Computed values

At the HISS level, TaNb4N5 (space group P-6m2) shows a unit-cell volume of 105.8 Å³ and a number of formula units Z of 1. At the r2SCAN+rVV10 level, BaAu2InS4 (space group I222, No. 23) shows a unit-cell volume of 385.4 Å³ and a number of atoms in the cell of 16. According to PET-OMat-S (machine-learned potential), mercury(II) sulfide (HgS) (space group P63mc, No. 186) has a unit-cell volume (20 atoms) of 539.7 Å³. According to r2SCANh, Mg16MnSn15O48 (space group R3, No. 146) has a unit-cell volume (hexagonal axes, 240 atoms) of 2659 Å³ and a volume per atom of 11.08 Å³.